Computed values

crystal & space group & functional & remark & σ$_{abs}$ at the first O K-edge XAS peak (BSE) [Mb] \\
\hline
triclinic Pr$_{2}$SiO$_{4}$(CN$_{2}$) & #2 & the Bethe-Salpeter equation for an X-ray absorption spectrum (on r2SCAN's bands) & at one of O's 4 sites & 1.78 \\